First-principles data

compound & space group & functional & result \\
\hline
CaBeSi2 & Cmcm & vdW-DF-cx & unit cell volume 266.4 Å³; number of atoms in the cell 16 \\
CoPdPt2Ge2Si2 & I4mm & MACE-MPA-0 (machine-learned potential) & unit cell volume (Z = 2) 232.2 Å³ \\
Ba2SiGeO6 & P2_1 & DFT (PBEsol) & unit cell volume 325.4 Å³; number of formula units Z 2; volume per atom 16.27 Å³ \\
famatinite-type Cu3SbSe4 & - & vdW-DF3-opt2 & unit cell volume (Z = 2) 366.2 Å³ \\
Sr4As2ClBr & Imma & r2SCAN meta-GGA & unit cell volume 1017 Å³; number of formula units Z 4 \\
Ca2Cu2Si3 & Cmcm & r2SCAN meta-GGA & unit cell volume 499.8 Å³; number of formula units Z 4; volume per atom 17.85 Å³ \\
Ca2RhRuO6 & P2_1/c & r2SCAN meta-GGA & unit cell volume 226.4 Å³; number of atoms in the cell 20 \\
CsPbI2Br & Pnma & DFT (PBEsol) & unit cell volume (Z = 4) 877.6 Å³; volume per atom 43.88 Å³ \\